DFT results

1. CaLa₂Ni₂ (Cmmm): r2SCAN meta-GGA (remark: metallic, and in good metals electrons carry most of the heat) electronic contribution to the thermal conductivity at 300 K (Wiedemann–Franz law) 12 W m-1 K-1, ratio of bulk to shear moduli (K/G) 3.02, longitudinal elastic wave velocity (v_l) 3.16 km/s, v_t 1.51 km/s, Debye sound velocity v_D 1.70 km/s, Debye temperature 169 K, minimum lattice contribution to the thermal conductivity 0.38 W m-1 K-1
2. full-Heusler Co₂TiGe: r2SCAN meta-GGA (remark: metallic, and in good metals electrons carry most of the heat) κ_e at 300 K (Wiedemann–Franz, PBEsol) 17 W m-1 K-1, ratio of bulk to shear moduli (K/G) 2.01, longitudinal elastic wave velocity (v_l) 6.40 km/s, v_t 3.50 km/s, Debye sound velocity v_D 3.90 km/s, Debye temperature 505 K, minimum lattice contribution to the thermal conductivity 1.4 W m-1 K-1
3. Ta₃B₄ (Immm), at 300 K: r2SCAN meta-GGA (remark: metallic, and in good metals electrons carry most of the heat; the lattice part leaves out scattering by electrons, so may be too high) electronic contribution to the thermal conductivity at 300 K (Wiedemann–Franz law) 76 W m-1 K-1, phonon thermal conductivity 57 W m-1 K-1, isotopically pure κ_ph 58 W m-1 K-1, κ_L at 100 nm grain size 24 W m-1 K-1, phononic thermal diffusivity 20 mm²/s, C_V 2.84 MJ/(m³ K), anharmonic phonon linewidth as a percentage of phonon frequency (weighted by heat capacity) 0.44
4. MgPtCu2 (P4/mmm): r2SCAN meta-GGA (remark: metallic, and in good metals electrons carry most of the heat) electronic contribution to the thermal conductivity at 300 K (Wiedemann–Franz law) 180 W m-1 K-1, ratio of bulk to shear moduli (K/G) 2.14, longitudinal elastic wave velocity (v_l) 4.74 km/s, v_t 2.54 km/s, Debye sound velocity v_D 2.84 km/s, Debye temperature 355 K, minimum lattice contribution to the thermal conductivity 0.96 W m-1 K-1
5. Cu₅Au (P6̄2m): r2SCAN meta-GGA (remark: metallic, and in good metals electrons carry most of the heat) electronic contribution to the thermal conductivity at 300 K (Wiedemann–Franz law) 230 W m-1 K-1, ratio of bulk to shear moduli (K/G) 3.71, longitudinal elastic wave velocity (v_l) 4.37 km/s, v_t 1.95 km/s, Debye sound velocity v_D 2.20 km/s, Debye temperature 281 K, minimum lattice contribution to the thermal conductivity 0.85 W m-1 K-1
6. MoRhP (Pnma): r2SCAN meta-GGA (remark: metallic, and in good metals electrons carry most of the heat) electronic contribution to the thermal conductivity at 300 K (Wiedemann–Franz law) 12 W m-1 K-1, ratio of bulk to shear moduli (K/G) 2.29, longitudinal elastic wave velocity (v_l) 6.54 km/s, v_t 3.43 km/s, Debye sound velocity v_D 3.84 km/s, Debye temperature 480 K, minimum lattice contribution to the thermal conductivity 1.3 W m-1 K-1
7. CaLa₂Mg₃ (P4/mmm): r2SCAN meta-GGA (remark: metallic, and in good metals electrons carry most of the heat) electronic contribution to the thermal conductivity at 300 K (Wiedemann–Franz law) 12 W m-1 K-1, ratio of bulk to shear moduli (K/G) 1.77, longitudinal elastic wave velocity (v_l) 3.97 km/s, v_t 2.25 km/s, Debye sound velocity v_D 2.50 km/s, Debye temperature 236 K, minimum lattice contribution to the thermal conductivity 0.47 W m-1 K-1
8. B33 HfNi (Cmcm): r2SCAN meta-GGA (remark: metallic, and in good metals electrons carry most of the heat) electronic contribution to the thermal conductivity at 300 K (Wiedemann–Franz law) 28 W m-1 K-1, ratio of bulk to shear moduli (K/G) 4.68, longitudinal elastic wave velocity (v_l) 4.11 km/s, v_t 1.68 km/s, Debye sound velocity v_D 1.90 km/s, Debye temperature 224 K, minimum lattice contribution to the thermal conductivity 0.65 W m-1 K-1